Calculated properties

r2SCAN run on Ru5CoTa6 (C2/m) finished: C46 = -2.4 GPa
r2SCAN run on InCu4Y2Ge3 (P-4m2) finished: Drude plasma frequency = 4.57 eV, Fermi velocity vF (rms) = 6.83 ×10⁵ m/s, product of resistivity and mean free path = 17.1 ×10⁻¹⁶ Ω m², lowest plasma frequency ωp = 3.60 eV, plasma frequency along the direction where it is highest = 4.98 eV, ρ × λ (best axis) = 14.5 ×10⁻¹⁶ Ω m²
RS-DDH run on In2LiSbTe2 (I-4m2), +0.75% (110) biaxial strain finished: calculated energy band gap = 1.05 eV
r2SCAN+rVV10 run on TlZnInBr4 (P21/m) finished: Vzz(In) = -1.25 ×10²¹ V/m², indium electric field gradient (EFG) asymmetry parameter = 0.21, magnitude of the In quadrupole coupling constant = 23.4 MHz, highest-frequency In NQR line = 3.88 MHz